First-principles data

formula & space group & method & result \\
\hline
CaZn$_2$P$_2$ & P$\bar{3}$m1 & PET-MAD-S 1.6+D3(BJ) (machine-learned potential) & cell volume V 93.13 Å³; number of atoms in the cell 5 \\
NaSrAlF6 & P312 & DFT (LDA) & cell volume V 119.4 Å³; number of atoms in the cell 9 \\
Cu$_2$HgGeSeS$_3$ & Cm & r²SCAN+rVV10 & cell volume V (16 atoms) 326.2 Å³ \\
Mg$_2$PN$_3$ & Cmce & DFT-PBEsol & cell volume V 486.4 Å³; number of formula units Z 8 \\
V2CrSi6 & C222 & PET-OMat-S (machine-learned potential) & cell volume V (Z = 2) 224.7 Å³; volume per atom 12.48 Å³ \\
CrMn2Pt9 & P4/mmm & DFT-r2SCAN & cell volume V 178.6 Å³; number of atoms in the cell 12 \\
Al2AsSb & R3m & DFT-r2SCAN & cell volume V (hexagonal axes) 626.2 Å³; number of formula units Z 6; volume per atom 26.09 Å³ \\
LaPt$_4$ZnGa$_2$ & R$\bar{3}$m & PET-OMat-S (machine-learned potential) & cell volume V (hexagonal axes, Z = 3) 434.4 Å³ \\
Y$_2$NiAg & Amm2 & DFT-r2SCAN & cell volume V 179.0 Å³; number of atoms in the cell 8 \\
PdSi (palladium monosilicide) & P2$_1$3 & MACE-MPA-0 (machine-learned potential) & cell volume V 113.2 Å³; number of atoms in the cell 8 \\
V$_2$SiO$_4$ & Pmma & DFT-r2SCAN & cell volume V 420.0 Å³; number of formula units Z 6 \\
Hg$_2$Zn$_2$O$_2$(SeO$_4$)$_2$·H$_2$O & Pbcm & DFT-r2SCAN & cell volume V (76 atoms) 950.8 Å³; volume per atom 12.51 Å³ \\
C$_{12}$H$_{10}$Cu$_3$N$_{36}$O$_2$ & P$\bar{1}$ & r²SCAN+rVV10 & cell volume V (Z = 1) 614.2 Å³ \\
Na$_2$AuSbCl$_6$ & P1 & r²SCAN+rVV10 & cell volume V 261.7 Å³; number of atoms in the cell 10; volume per atom 26.17 Å³ \\
SrCa$_2$Te$_3$ & P$\bar{3}$m1 & DFT (LDA) & cell volume V (6 atoms) 189.2 Å³ \\
AlNbO$_4$ (aluminum orthoniobate) & Cmc2$_1$ & DFT-PBE & cell volume V 295.2 Å³; number of formula units Z 4 \\